First-principles data

## YNaSSe in R3m, no. 160
LDA results
formation energy: -1.96 eV/atom